DFT results

Compound; Space group; System; Method; Result
orthorhombic P₂O₅; #43; at 600 K; r²SCAN; cubic anharmonic force as a percentage of the harmonic force at classical thermal displacements 18
monoclinic LaB₅O₉; #14; at 300 K; r²SCAN; "cubic anharmonic force as a percentage of the harmonic force at classical thermal displacements 12; percent 4-phonon contribution to τ⁻¹ of heat-carrying phonons 6; coherences' conductivity κ_C as a percentage of total lattice thermal conductivity 10"
Sr3MoO6; R-3; at 300 K; r²SCAN; "cubic anharmonic force as a percentage of the harmonic force at classical thermal displacements 16; percent 4-phonon contribution to τ⁻¹ of heat-carrying phonons 4; coherences' conductivity κ_C as a percentage of total lattice thermal conductivity 7"
trigonal SrSnTeO₆; #149; at 600 K; r²SCAN; "cubic anharmonic force as a percentage of the harmonic force at classical thermal displacements 19; percent 4-phonon contribution to τ⁻¹ of heat-carrying phonons 9; coherences' conductivity κ_C as a percentage of total lattice thermal conductivity 6"
CuMnIn2Te4; I-42m; at 300 K; r2SCAN+rVV10; "cubic anharmonic force as a percentage of the harmonic force at classical thermal displacements 26; percent 4-phonon contribution to τ⁻¹ of heat-carrying phonons 16; coherences' conductivity κ_C as a percentage of total lattice thermal conductivity 6"
cubic MoFeGe; #216; at 300 K; r²SCAN; "cubic anharmonic force as a percentage of the harmonic force at classical thermal displacements 11; percent 4-phonon contribution to τ⁻¹ of heat-carrying phonons 3; coherences' conductivity κ_C as a percentage of total lattice thermal conductivity 0.00"
trigonal SrMgZnF₆; #163; at 300 K; r²SCAN; "cubic anharmonic force as a percentage of the harmonic force at classical thermal displacements 22; percent 4-phonon contribution to τ⁻¹ of heat-carrying phonons 9; coherences' conductivity κ_C as a percentage of total lattice thermal conductivity 13"
MgHfN2; R-3m; at 600 K; r²SCAN; "cubic anharmonic force as a percentage of the harmonic force at classical thermal displacements 17; percent 4-phonon contribution to τ⁻¹ of heat-carrying phonons 12; coherences' conductivity κ_C as a percentage of total lattice thermal conductivity 5"
WMo3Te4S4; P-6m2; at 600 K; r2SCAN+rVV10; "cubic anharmonic force as a percentage of the harmonic force at classical thermal displacements 19; percent 4-phonon contribution to τ⁻¹ of heat-carrying phonons 8; coherences' conductivity κ_C as a percentage of total lattice thermal conductivity 0.00"
BaSrMgSi2O7; P21; at 300 K; r²SCAN; "cubic anharmonic force as a percentage of the harmonic force at classical thermal displacements 15; percent 4-phonon contribution to τ⁻¹ of heat-carrying phonons 7; coherences' conductivity κ_C as a percentage of total lattice thermal conductivity 16"
orthorhombic BaAgScTe₃; #63; at 300 K; r2SCAN+rVV10; "cubic anharmonic force as a percentage of the harmonic force at classical thermal displacements 23; percent 4-phonon contribution to τ⁻¹ of heat-carrying phonons 12; coherences' conductivity κ_C as a percentage of total lattice thermal conductivity 11"
hexagonal perovskite Ba₅Nb₄O₁₅; -; at 300 K; r²SCAN; "cubic anharmonic force as a percentage of the harmonic force at classical thermal displacements 15; percent 4-phonon contribution to τ⁻¹ of heat-carrying phonons 9; coherences' conductivity κ_C as a percentage of total lattice thermal conductivity 20"